Computed values

1. rhombohedral CoAlO3 (R3c), temperature: 300: r²SCAN+U c-axis lattice thermal conductivity at 300 K from the Boltzmann transport equation with r2SCAN+U 68.25 W/m·K
2. Ba2PtTiO6 (Fm-3m), temperature: 300: r²SCAN+U c-axis lattice thermal conductivity at 300 K from the Boltzmann transport equation with r2SCAN+U 7.34 W/m·K